r2SCAN meta-GGA predicts that Cu2 Nd1 Si2 (I4/mmm, tetragonal) has a lightness (L*) of 75, a color coordinate a* of 4, a yellowness (b*) of 1 and a chroma C* of 4.
r2SCAN meta-GGA predicts that Ga2 Ir2 Mg1 Sc1 (P3̄m1, trigonal) has a lightness (L*) of 79, a color coordinate a* of 0.00, a yellowness (b*) of 7 and a chroma C* of 7.
r2SCAN meta-GGA predicts that Pd5Al2Ge (Pbam) has a lightness (L*) of 78, a color coordinate a* of -1, a yellowness (b*) of 6 and a chroma C* of 6.
r2SCAN meta-GGA gives Sn3 Y1 (Amm2, orthorhombic) a lightness (L*) of 86, a color coordinate a* of -1, a yellowness (b*) of 1 and a chroma C* of 2.
r2SCAN meta-GGA gives Sr2Pd3AlSi4 (P-4m2) a lightness (L*) of 76, a color coordinate a* of 3, a yellowness (b*) of 17 and a chroma C* of 17.
r2SCAN meta-GGA predicts that Au6 Pd1 (R3̄m, rhombohedral) has a lightness (L*) of 84, a color coordinate a* of 1, a yellowness (b*) of 9 and a chroma C* of 9.
r2SCAN meta-GGA gives Ba1 In2 La2 Mg2 (R3̄m, rhombohedral) a lightness (L*) of 81, a color coordinate a* of -1, a yellowness (b*) of 1 and a chroma C* of 2.
r2SCAN meta-GGA gives C2 Ta3 (P3̄m1, trigonal) a lightness (L*) of 79, a color coordinate a* of 0.00, a yellowness (b*) of 3 and a chroma C* of 3.
r2SCAN meta-GGA gives Nb2 Rh5 Si1 (Pbam, orthorhombic) a lightness (L*) of 79, a color coordinate a* of 0.00, a yellowness (b*) of -1 and a chroma C* of 1.
r2SCAN meta-GGA predicts that Au2 Cu8 Ge1 (C2/m, monoclinic) has a lightness (L*) of 86, a color coordinate a* of 0.00, a yellowness (b*) of 6 and a chroma C* of 6.
r²SCAN+rVV10 predicts that TaSe₃ (tantalum triselenide) (P2₁/m, monoclinic) has a lightness (L*) of 66, a color coordinate a* of 5, a yellowness (b*) of 7 and a chroma C* of 9.
r2SCAN meta-GGA gives Ga4 Mg2 Y1 (C2/c, monoclinic) a lightness (L*) of 80, a color coordinate a* of 1, a yellowness (b*) of -2 and a chroma C* of 2.
r2SCAN meta-GGA predicts that Mg1 Zn10 Zr1 (Pmmm, orthorhombic) has a lightness (L*) of 80, a color coordinate a* of 2, a yellowness (b*) of -2 and a chroma C* of 3.
r2SCAN meta-GGA predicts that Ca3 Cu2 Pt7 (R3̄m, rhombohedral) has a lightness (L*) of 82, a color coordinate a* of 0.00, a yellowness (b*) of 6 and a chroma C* of 6.
r2SCAN meta-GGA predicts that CaZrZn17 (R3m) has a lightness (L*) of 81, a color coordinate a* of 1, a yellowness (b*) of -4 and a chroma C* of 4.
r2SCAN meta-GGA predicts that Ni1 Sr1 Zn2 (Cmcm, orthorhombic) has a lightness (L*) of 81, a color coordinate a* of -1, a yellowness (b*) of 6 and a chroma C* of 6.
r2SCAN meta-GGA gives Ba1 Cu2 Ga5 (Immm, orthorhombic) a lightness (L*) of 85, a color coordinate a* of 0.00, a yellowness (b*) of 0.00 and a chroma C* of 0.00.
r²SCAN+rVV10 gives YSc6Te8 (Fm-3m) a lightness (L*) of 58, a color coordinate a* of -5, a yellowness (b*) of -5 and a chroma C* of 7.
r2SCAN meta-GGA gives Rh5 Sn1 Zn4 (P4/mmm, tetragonal) a lightness (L*) of 78, a color coordinate a* of 0.00, a yellowness (b*) of 3 and a chroma C* of 3.
r2SCAN meta-GGA predicts that DyMo₆S₈ Chevrel phase has a lightness (L*) of 73, a color coordinate a* of -1, a yellowness (b*) of 6 and a chroma C* of 6.
r²SCAN+rVV10 predicts that LaBi2Cu2O4Se2 (I4/mmm) has a lightness (L*) of 57, a color coordinate a* of -1, a yellowness (b*) of 2 and a chroma C* of 3.
r2SCAN meta-GGA predicts that HfTaC (Pnma) has a lightness (L*) of 74, a color coordinate a* of -1, a yellowness (b*) of 4 and a chroma C* of 4.
r2SCAN meta-GGA predicts that Ag2 Hf1 Pd5 (I4/mmm, tetragonal) has a lightness (L*) of 81, a color coordinate a* of -1, a yellowness (b*) of -3 and a chroma C* of 3.
r2SCAN meta-GGA gives Ga2 La1 Sn1 (P4/mmm, tetragonal) a lightness (L*) of 89, a color coordinate a* of -1, a yellowness (b*) of 5 and a chroma C* of 5.